{"compound": "GaB5N5As", "space_group": "P3m1, No. 156", "method": "rev-vdW-DF2", "unit-cell volume [Å³]": 114.4, "number of atoms in the cell": 12}
{"compound": "Ag2SbTe", "space_group": "P-6m2", "method": "r2SCAN+rVV10", "unit-cell volume [Å³]": 96.36, "number of atoms in the cell": 4, "volume per atom [Å³]": 24.09}
{"compound": "Au5Bi", "space_group": "R32, No. 155", "method": "GGA-PBE", "unit-cell volume (hexagonal axes) [Å³]": 361.3, "number of formula units Z": 3, "volume per atom [Å³]": 20.07}
{"compound": "InAl3P4", "space_group": "R3m, No. 160", "method": "GFN1-xTB (tight binding)", "unit-cell volume (hexagonal axes) [Å³]": 545.1, "number of formula units Z": 3}